Computed values

formula	space group	case	method	constant-volume heat capacity at 298 K (r2SCAN, harmonic approximation) [J/(mol K)]	experiment
Sr2Sb (strontium antimonide)	I4/mmm	-	r2SCAN, harmonic, at constant volume	73.5	-
1T-TiSeS	P3m1	-	r2SCAN+rVV10, harmonic, at constant volume	69.0	-
chalcopyrite ZGP (ZnGeP2)	-	element: Ge	r2SCAN+rVV10, harmonic, at constant volume	86.8	heat capacity = 92.8 J/(mol K) (single crystal)
Cs2PdPt2S4 (cesium palladium platinum sulfide)	Fmmm	-	r2SCAN+rVV10, harmonic, at constant volume	207.0	-
stannite Cu2HgSnSe4	-	element: Cu	r2SCAN, harmonic, at constant volume	192.0	-
thorium oxydifluoride (ThOF2)	I4_1/amd	-	r2SCAN+rVV10, harmonic, at constant volume	84.4	-
osmium ditelluride (OsTe2)	Pa-3	element: Te	r2SCAN+rVV10, harmonic, at constant volume	71.1	-
GeIr2Se3	P21	element: Ge	r2SCAN+rVV10, harmonic, at constant volume	138.6	-